When LiSr2NH2 in Pnma is calculated with DFT (r2SCAN), the Pugh's ratio B/G is 1.62, the longitudinal wave velocity is 4.44 km s⁻¹, the sound velocity v_T (shear mode) is 2.58 km s⁻¹, the Debye-averaged speed of sound is 2.86 km s⁻¹, the Debye temp. is 333 K and the minimum lattice thermal conductivity κ_min is 0.82 W/mK. We ran DFT (r2SCAN) on TmCuPb in P6₃mc (remark: metallic, and in good metals electrons carry most of the heat) and found that its Pugh's ratio B/G is 1.53, its longitudinal wave velocity is 3.65 km s⁻¹, its sound velocity v_T (shear mode) is 2.16 km s⁻¹, its Debye-averaged speed of sound is 2.39 km s⁻¹, its Debye temp. is 256 K and its minimum lattice thermal conductivity κ_min is 0.57 W/mK. When Nb₃Co₄B₇ in Cmcm is calculated with DFT (r2SCAN) (remark: metallic, and in good metals electrons carry most of the heat), the Pugh's ratio B/G is 1.58, the longitudinal wave velocity is 8.48 km s⁻¹, the sound velocity v_T (shear mode) is 4.97 km s⁻¹, the Debye-averaged speed of sound is 5.51 km s⁻¹, the Debye temp. is 784 K and the minimum lattice thermal conductivity κ_min is 2.3 W/mK. We ran DFT (r2SCAN) on MnRuAs4 in P2/m (remark: metallic, and in good metals electrons carry most of the heat) and found that its Pugh's ratio B/G is 1.22, its longitudinal wave velocity is 5.31 km s⁻¹, its sound velocity v_T (shear mode) is 3.33 km s⁻¹, its Debye-averaged speed of sound is 3.67 km s⁻¹, its Debye temp. is 423 K and its minimum lattice thermal conductivity κ_min is 1.0 W/mK. We ran r²SCAN+rVV10 on BaGa₂Te₂S₂ in Cccm and found that its Pugh's ratio B/G is 1.84, its longitudinal wave velocity is 3.37 km s⁻¹, its sound velocity v_T (shear mode) is 1.89 km s⁻¹, its Debye-averaged speed of sound is 2.11 km s⁻¹, its Debye temp. is 200 K and its minimum lattice thermal conductivity κ_min is 0.40 W/mK. When Y₆Si₂PSe₃ in C2/m is calculated with DFT (r2SCAN) (remark: metallic, and in good metals electrons carry most of the heat), the Pugh's ratio B/G is 1.47, the longitudinal wave velocity is 5.47 km s⁻¹, the sound velocity v_T (shear mode) is 3.27 km s⁻¹, the Debye-averaged speed of sound is 3.62 km s⁻¹, the Debye temp. is 371 K and the minimum lattice thermal conductivity κ_min is 0.79 W/mK. When GdRhSi in Pnma is calculated with DFT (r2SCAN) (remark: metallic, and in good metals electrons carry most of the heat), the Pugh's ratio B/G is 2.24, the longitudinal wave velocity is 4.70 km s⁻¹, the sound velocity v_T (shear mode) is 2.49 km s⁻¹, the Debye-averaged speed of sound is 2.78 km s⁻¹, the Debye temp. is 314 K and the minimum lattice thermal conductivity κ_min is 0.78 W/mK. When C₁₆H₂₄CoKO₁₀ in R3 is calculated with r²SCAN+rVV10, the Pugh's ratio B/G is 3.21, the longitudinal wave velocity is 3.28 km s⁻¹, the sound velocity v_T (shear mode) is 1.54 km s⁻¹, the Debye-averaged speed of sound is 1.73 km s⁻¹, the Debye temp. is 240 K and the minimum lattice thermal conductivity κ_min is 0.76 W/mK. We ran DFT (r2SCAN) on Sc₄VRu₅ in P4/mmm (remark: metallic, and in good metals electrons carry most of the heat) and found that its Pugh's ratio B/G is 2.33, its longitudinal wave velocity is 5.86 km s⁻¹, its sound velocity v_T (shear mode) is 3.06 km s⁻¹, its Debye-averaged speed of sound is 3.43 km s⁻¹, its Debye temp. is 408 K and its minimum lattice thermal conductivity κ_min is 1.1 W/mK. When Ca₅LaN₄ in C2/m is calculated with DFT (r2SCAN) (remark: metallic, and in good metals electrons carry most of the heat), the Pugh's ratio B/G is 1.66, the longitudinal wave velocity is 5.81 km s⁻¹, the sound velocity v_T (shear mode) is 3.36 km s⁻¹, the Debye-averaged speed of sound is 3.73 km s⁻¹, the Debye temp. is 405 K and the minimum lattice thermal conductivity κ_min is 0.93 W/mK. We ran DFT (r2SCAN) on La2Fe9Al in Cmmm (remark: metallic, and in good metals electrons carry most of the heat) and found that its Pugh's ratio B/G is 2.36, its longitudinal wave velocity is 4.61 km s⁻¹, its sound velocity v_T (shear mode) is 2.40 km s⁻¹, its Debye-averaged speed of sound is 2.69 km s⁻¹, its Debye temp. is 318 K and its minimum lattice thermal conductivity κ_min is 0.83 W/mK. We ran DFT (r2SCAN) on BaIn₈ in I4/mmm (remark: metallic, and in good metals electrons carry most of the heat) and found that its Pugh's ratio B/G is 3.28, its longitudinal wave velocity is 2.67 km s⁻¹, its sound velocity v_T (shear mode) is 1.24 km s⁻¹, its Debye-averaged speed of sound is 1.40 km s⁻¹, its Debye temp. is 136 K and its minimum lattice thermal conductivity κ_min is 0.31 W/mK.